Calculated properties

Within r2SCAN+rVV10, orthorhombic SiNH (space group Pca21) is found to have a net moment of 0.00 μB per formula unit.
Within r2SCAN, polydymite (Ni3S4) is found to have a net moment per formula unit of 0.23 μB.